Q: What does optB86b-vdW give for Pt3Se4 (R-3m, rhombohedral)?
A: The unit cell volume (hexagonal axes, 21 atoms) is 421.5 Å³.

Q: What does r2SCAN give for CuInSn (Ima2, orthorhombic)?
A: The cell volume V is 240.4 Å³, the number of atoms in the cell is 12 and the volume per atom is 20.04 Å³.